First-principles data

Q: What does r²SCAN give for Nb5Ni (space group Cmmm)?
A: The volume of the conventional unit cell is 201.1 Å³ and the number of atoms in the cell is 12.

Q: What does PET-MAD-S 1.6 (machine-learned potential) give for wurtzite lithium fluoride?
A: The volume of the conventional unit cell is 39.52 Å³ and the number of atoms in the cell is 4.